Calculated properties

Ga4As3Sb | DFT-PBEsol | energy above the parent binary compounds 25.4 meV per atom